Computed values

- AgAuZn14 (Amm2): r²SCAN color coordinate L* 92, CIELAB a* 0.00, b* coordinate in CIELAB colour space -3, C* 3
- Tm₅V₂O₁₂ (C2/m): r2SCAN+U (remark: 4f levels left out) energy above the ground-state hull 7 meV atom⁻¹, crystal density 8.24 g/cm3, net moment of the non-4f electrons 0.00 μB per formula unit
- KMgAuSe₂ (P2/c): r2SCAN+D3(BJ) (remark: doubtful) mh* (harmonic average over directions) 0.894 m_0
- wurtzstannite CZTS, substitutional F impurity at the S site (F_S), 2a site (0, 0.32, 0.87), most favorable growth conditions for the defect: r2SCAN with HSE06 band edges (remark: further charges may be stable) defect formation energy ΔHD,q (q = +1, EF = EV) 0.62 eV, defect formation energy ΔHD,q (q = -1, EF = EV) 2.14 eV
- La₂RhIn₄Ge₂ (I4/mmm): r²SCAN cell volume per atom 24.4 Å3/atom
- P₁₅H (P1̄): r2SCAN+rVV10 shifted to the HSE06 gap calculated absorption onset relative to the band gap 0.43 eV, direct absorption onset at α = 10 μm⁻¹ 2.82 eV, direct-transition absorption coefficient α(589 nm) 0.00 per μm, ideal solar conversion efficiency of a 0.5 micron thick PV cell without phonon-assisted absorption 9.9 %
- Ca2NiP (Amm2): r²SCAN abs. cross section per particle volume (small sphere in water, 400–700 nm) 23 μm²/μm³, abs. cross section per particle volume (small sphere in water, 700–1350 nm) 7.3 μm²/μm³
- Ga₂SeTe₂ (Imm2): r²SCAN (remark: doubtful) mh* (harmonic average over directions) 0.425 m_0